Computed values

MgHgSe2 (magnesium mercury selenide) (Pmn2_1) | r²SCAN+rVV10 shifted to the HSE06 gap | calculated optical absorption onset relative to E_g: 0.13 eV | absorption threshold for vertical transitions at α = 10 μm⁻¹: 2.37 eV | direct absorption coefficient at 589 nm: 6.9 per μm | ideal solar cell efficiency η (thickness L = 0.5 μm, direct absorption): 29.2 %
CsRb3Te2 (cesium rubidium telluride) (P-4m2) | r²SCAN+rVV10 shifted to the HSE06 gap | calculated optical absorption onset relative to E_g: 0.38 eV | absorption threshold for vertical transitions at α = 10 μm⁻¹: 3.49 eV | direct absorption coefficient at 589 nm: 0.00 per μm | ideal solar cell efficiency η (thickness L = 0.5 μm, direct absorption): 4.3 %
Ce3PuO8 (cerium plutonium oxide) (Cmmm) | r²SCAN shifted to the HSE06 gap | calculated optical absorption onset relative to E_g: 0.25 eV | absorption threshold for vertical transitions at α = 10 μm⁻¹: 3.12 eV | direct absorption coefficient at 589 nm: 0.00 per μm | ideal solar cell efficiency η (thickness L = 0.5 μm, direct absorption): 5.9 %
RbScTiBr6 (rubidium scandium titanium bromide) (C2/c) | r²SCAN+U+rVV10 shifted to the HSE06 gap | calculated optical absorption onset relative to E_g: 0.08 eV | absorption threshold for vertical transitions at α = 10 μm⁻¹: 4.68 eV | direct absorption coefficient at 589 nm: 0.00 per μm | ideal solar cell efficiency η (thickness L = 0.5 μm, direct absorption): 7.2 %
K3La2PmTe6 (potassium lanthanum promethium telluride) (C2/m) | r²SCAN+rVV10 shifted to the HSE06 gap (remark: 4f levels left out) | calculated optical absorption onset relative to E_g: 0.63 eV | absorption threshold for vertical transitions at α = 10 μm⁻¹: 2.85 eV | direct absorption coefficient at 589 nm: 0.00 per μm | ideal solar cell efficiency η (thickness L = 0.5 μm, direct absorption): 6.3 %
CuAl5Te8 (copper aluminum telluride) (P-42m) | r²SCAN+rVV10 shifted to the HSE06 gap | calculated optical absorption onset relative to E_g: 0.48 eV | absorption threshold for vertical transitions at α = 10 μm⁻¹: 2.91 eV | direct absorption coefficient at 589 nm: 1.1 per μm | ideal solar cell efficiency η (thickness L = 0.5 μm, direct absorption): 16.8 %
Au3AsS3 (R3c) | r²SCAN shifted to the HSE06 gap | calculated optical absorption onset relative to E_g: 0.34 eV | absorption threshold for vertical transitions at α = 10 μm⁻¹: 2.87 eV | direct absorption coefficient at 589 nm: 0.00 per μm | ideal solar cell efficiency η (thickness L = 0.5 μm, direct absorption): 8.0 %
Hf3Ni4Bi2Sb2 (I-42m) | r²SCAN shifted to the HSE06 gap | calculated optical absorption onset relative to E_g: 0.46 eV | absorption threshold for vertical transitions at α = 10 μm⁻¹: 1.53 eV | direct absorption coefficient at 589 nm: 43 per μm | ideal solar cell efficiency η (thickness L = 0.5 μm, direct absorption): 16.8 %
RhBa6P2Br3 (C2/m) | r²SCAN+rVV10 shifted to the HSE06 gap | calculated optical absorption onset relative to E_g: 0.06 eV | absorption threshold for vertical transitions at α = 10 μm⁻¹: 2.30 eV | direct absorption coefficient at 589 nm: 3.4 per μm | ideal solar cell efficiency η (thickness L = 0.5 μm, direct absorption): 21.1 %
Ca2CeHfP4 (P2/m) | r²SCAN shifted to the HSE06 gap | calculated optical absorption onset relative to E_g: 0.38 eV | absorption threshold for vertical transitions at α = 10 μm⁻¹: 1.18 eV | direct absorption coefficient at 589 nm: 43 per μm | ideal solar cell efficiency η (thickness L = 0.5 μm, direct absorption): 10.0 %
CuYBaTeSe2 (Cmcm) | r²SCAN+rVV10 shifted to the HSE06 gap | calculated optical absorption onset relative to E_g: 0.84 eV | absorption threshold for vertical transitions at α = 10 μm⁻¹: 3.33 eV | direct absorption coefficient at 589 nm: 0.38 per μm | ideal solar cell efficiency η (thickness L = 0.5 μm, direct absorption): 12.1 %
YCmS3 (Cmcm) | r²SCAN shifted to the HSE06 gap | calculated optical absorption onset relative to E_g: 0.99 eV | absorption threshold for vertical transitions at α = 10 μm⁻¹: 3.18 eV | direct absorption coefficient at 589 nm: 0.020 per μm | ideal solar cell efficiency η (thickness L = 0.5 μm, direct absorption): 7.6 %